Computed values

DFT (r2SCAN) gives tetragonal VFe₂Zn (P4/mmm) a nearest-neighbour bond length d(V–Fe) of 2.51 Å and a nearest-neighbour bond length d(Fe–Zn) of 2.56 Å. DFT (r2SCAN) predicts that ScFeB4 (Pbam) has a modulus of elasticity in shear of 207 GPa, a Young's modulus of 483 GPa, a Poisson's ratio of 0.17, a density ρ of 4.66 g cm⁻³, a B of 239 GPa and a universal anisotropy of 0.11. r2SCAN+rVV10 gives rhombohedral Rb₂Na₂CdP₂ (R3̄m) a Rb-site Vzz of 0.39 ×10²¹ V/m², an asymmetry parameter of the electric field gradient at Rb of 0.00, a modulus of the rubidium nuclear quadrupole coupling e²Qq/h of 1.26 MHz, a frequency of the uppermost Rb NQR line of 0.628 MHz, a Na-site Vzz of 1.60 ×10²¹ V/m² and an asymmetry parameter of the electric field gradient at Na of 0.00. r2SCAN+U+rVV10 predicts that monoclinic V(BF₄)₂ (C2/m) has an effective density of states for holes at room temperature of 1.4e+21 cm⁻³ and an energy offset ΔE to the next same-spin valence band of 0.02 eV. r2SCAN+rVV10 gives trigonal LiTlPuCl₆ (P3̄1c) a valence-band hole effective mass within the ab plane of 3.2 m_0 and a m*h,∥c of 1.9 m_0. r2SCAN+U predicts that Sr2NiSbO6 (I4/m) has a root mean square atomic displacement (Sr, ∥ c, 298 K) of 0.082 Å, an rms displacement of Sr perpendicular to c at 298 K of 0.078 Å, a root mean square atomic displacement (Ni, ∥ c, 298 K) of 0.071 Å, an rms displacement of Ni perpendicular to c at 298 K of 0.053 Å, a root mean square atomic displacement (Sb, ∥ c, 298 K) of 0.052 Å and an rms displacement of Sb perpendicular to c at 298 K of 0.054 Å. DFT (r2SCAN) gives monoclinic Zr₂TaC₂ (C2/c) a 4d orbital population per Zr atom (occupied states) of 2.9, a mean energy of the filled zirconium 4d states measured from the Fermi level of -2.60 eV, a 5d orbital population per Ta atom (occupied states) of 3.7, a 2p orbital population per C atom (occupied states) of 3.3 and a mean energy of the filled carbon 2p states measured from the Fermi level of -3.65 eV. r2SCAN+U gives triclinic SnVO(PO₄) (P1̄) a Sn a-axis RMS displacement at 298 K of 0.103 Å, an rms vibrational amplitude of Sn in the b direction at 298 K of 0.079 Å, a root mean square atomic displacement (Sn, ∥ c, 298 K) of 0.115 Å, a V a-axis RMS displacement at 298 K of 0.068 Å, an rms vibrational amplitude of V in the b direction at 298 K of 0.073 Å and a root mean square atomic displacement (V, ∥ c, 298 K) of 0.070 Å. DFT (r2SCAN) gives tetragonal RhZnSn (P4/nmm) an unscreened Drude plasma frequency ħω_p of 5.89 eV, a lowest of the three principal unscreened plasma energies of 5.66 eV, an energy of the lowest-lying plasmon of 15.62 eV, a −ε1/ε2 at 633 nm of 0.31, a total solar absorptance of an opaque surface of 40 % and a luminous transmittance of a 10 nm thick film of 47 %. DFT (r2SCAN) predicts that rhombohedral K₇Nb(SO₄)₆ (R3̄) has a formation energy per atom of -1.97 eV per atom. DFT (PBEsol) predicts that tetragonal AlBAs₂ (P4̄m2) has a lowest zone-center optical phonon frequency (negative if imaginary) of 116.9 1/cm, an isotropic average of the lattice thermal conductivity tensor at room temperature of 77.18 W/(m K), a basal-plane (⊥ c) lattice thermal conductivity at room temperature of 83.96 W/(m K), a c-axis component of the lattice thermal conductivity tensor at room temperature of 63.61 W/(m K) and an isotropic average of the lattice thermal conductivity tensor at room temperature in the absence of isotopic disorder of 78.31 W/(m K). r2SCAN+U+rVV10 predicts that CuCoBr4 (I-4) has a ΔE_hull of 77 meV per atom and a density ρ of 4.32 g cm⁻³. r2SCAN+rVV10 predicts that hexagonal RhIn₆Sb₂ (P6̄2m) has a 4d orbital population per Rh atom (occupied states) of 8.5, a mean energy of the filled rhodium 4d states measured from the Fermi level of -2.52 eV, a 5s orbital population per In atom (occupied states) of 1.3, a mean energy of the filled indium 5s states measured from the Fermi level of -4.92 eV, a 5p orbital population per In atom (occupied states) of 1.7 and a mean energy of the filled indium 5p states measured from the Fermi level of -4.04 eV. DFT (r2SCAN) gives KLiO2 (P63/mmc) a volume of 12.7 A^3/atom. DFT (PBEsol) predicts that orthorhombic CaHg (Cmcm) has a lowest zone-center optical phonon frequency (negative if imaginary) of 50.67 1/cm. r2SCAN+rVV10 predicts that monoclinic Pd₂InF₈ (C2/m) has a single-crystal elastic constant C46 of 4.3 GPa.